Na2Te (Fm-3m) by HSE06 => calculated electronic band gap 2.9 eV